First-principles data

When Lu2BaSi3O10 (space group P21/m) is calculated with hybrid DFT (HSE06), the computed bandgap is 6.6 eV.

We ran MS-PBEl on Al2RhRu2Nb (space group P2/m) and found that its volume per atom is 14 Å^3/atom.

We ran DFT (r2SCAN) on CuZr3 (space group P4/mmm) (at 300 K) and found that its cubic anharmonic force as a percentage of the harmonic force at classical thermal displacements is 16, its four-phonon scattering as a percentage of all scattering of heat-carrying phonons is 11 and its coherences' conductivity κ_C as a percentage of total lattice thermal conductivity is 8.

When Al3NiSiN5 (space group R3m) is calculated with DFT (r2SCAN), the volume per atom is 11 Å^3/atom.

We ran r²SCAN+rVV10 on Bi2In2Pd3 (space group R-3m) and found that its width of the hyperbolic frequency range is 0.00 eV and its interband ε_2 averaged over 800–2500 nm is 39.

When Fe3Pd4Ni (space group I4/mmm) is calculated with DFT-PBEsol, the DOS within ~0.4 eV of E_F is 0.865 states/eV per atom, the degree of spin polarisation around E_F is -59.29 %, the max. atomic spin moment m_s is 3.097 μB, the MCA energy (positive for easy-axis anisotropy) is -0.014 meV/atom, the magneto-crystalline anisotropy energy (MAE) per volume (positive values favour an easy axis) is -0.177 MJ/m³ and the atomic orbital magnetic moment (most magnetic element) is 0.073 μB.

We ran DFT (r2SCAN) on GaAg2BO4 (space group I-4) and found that its c_v at 298 K is 0.401 J/g·K.

When amorphous SiCN:H (35 at.% Si, 24 at.% C, 12 at.% N and 29 at.% H, mass density 2.510 g cm⁻³) is calculated with r²SCAN with HSE06's shift (remark: a learned potential made the glass; this method failed a lab check: refractive index), the n at 633 nm is 2.304.